DFT results

When hafnium tungsten oxide (Hf₃WO₈) in No. 71 (at the lattice parameters of Ir₃WO₈) is calculated with SevenNet-l3i5 (machine-learned potential), the lowest zone-center optical phonon frequency (negative if imaginary) is -152.5 cm⁻¹.

We ran PET-MAD-S 1.6 (machine-learned potential) on Zr₄GeCdC₂ in No. 187 and found that its lowest zone-center optical phonon frequency (negative if imaginary) is 60.96 cm⁻¹.

When Cd₃Pt₄Li intermetallic in No. 139 is calculated with hybrid DFT (HSE06), the lowest zone-center optical phonon frequency (negative if imaginary) is 68.74 cm⁻¹.

We ran DFT (PBEsol) on potassium sodium thallium chloride (KNaTl₂Cl₄) in No. 10 and found that its lowest zone-center optical phonon frequency (negative if imaginary) is 29.70 cm⁻¹, its relative permittivity εr (electronic contribution, averaged over directions) is 3.377 and its zero-frequency electronic refractive index (directional average) is 1.838.

We ran DFT (PBEsol) on Hf₄CuZn intermetallic in No. 123 and found that its lowest zone-center optical phonon frequency (negative if imaginary) is 58.88 cm⁻¹.

When lanthanum tungsten nitride (LaWN₃) in No. 26 is calculated with PET-MAD-S 1.6 (machine-learned potential), the lowest zone-center optical phonon frequency (negative if imaginary) is 29.29 cm⁻¹.

We ran DFT (PBEsol) on EuNi₃ intermetallic in No. 166 and found that its lowest zone-center optical phonon frequency (negative if imaginary) is 67.08 cm⁻¹.

When YSF in Pnma (-2% biaxial strain in the (001) plane) is calculated with r2SCAN+D3(BJ), the lowest zone-center optical phonon frequency (negative if imaginary) is 40.74 cm⁻¹, the relative permittivity εr (electronic contribution, averaged over directions) is 4.257 and the zero-frequency electronic refractive index (directional average) is 2.063.

When titanium scandium oxide (TiScO₃) in No. 221 is calculated with DFT (r2SCAN), the lowest zone-center optical phonon frequency (negative if imaginary) is -196.0 cm⁻¹.

We ran DFT (PBEsol) on gallium aluminum oxide (Ga₂Al₃O₈) in No. 12 ((010) biaxial strain, ε = +1%) and found that its lowest zone-center optical phonon frequency (negative if imaginary) is 155.9 cm⁻¹.

We ran DFT (PBEsol) on La2Pd2PBiO2 in P4mm (at 2.5 GPa) and found that its lowest zone-center optical phonon frequency (negative if imaginary) is 50.15 cm⁻¹.

When Sr₂Cu₂CdO₂Se₂ in No. 139 is calculated with DFT (PBEsol), the lowest zone-center optical phonon frequency (negative if imaginary) is -45.25 cm⁻¹.

We ran PET-OMat-S (machine-learned potential) on Sn₃SSe₂ in No. 15 and found that its lowest zone-center optical phonon frequency (negative if imaginary) is -50.72 cm⁻¹.

We ran SevenNet-l3i5 (machine-learned potential) on TiMnAu₄ intermetallic in No. 12 and found that its lowest zone-center optical phonon frequency (negative if imaginary) is 56.49 cm⁻¹.

We ran PET-MAD-S 1.6 (machine-learned potential) on scandium indium nitride (ScIn₂N₃) in No. 156 and found that its lowest zone-center optical phonon frequency (negative if imaginary) is 74.23 cm⁻¹.

We ran DFT (PBEsol) on B20 RuGe in P213 (+1% uniaxial strain along [110], other dimensions held) and found that its lowest zone-center optical phonon frequency (negative if imaginary) is 116.1 cm⁻¹.